| Formula | Space group | System | Theory | Surface energy σ [J m-2] |
|---|---|---|---|---|
| monoclinic Cu6I5Br | Cm, #8 | (110) slab | r2SCAN+rVV10 | 0.30 |
| orthorhombic RbInO2 | Pbca, #61 | (001) slab, alt. termination | r2SCAN meta-GGA | 0.86 |
| Hf3C2N | Immm | (130) surface | r2SCAN meta-GGA | 1.77 |
| Sr2IrO5 | Pnma | (100) surface | r2SCAN meta-GGA | 0.82 |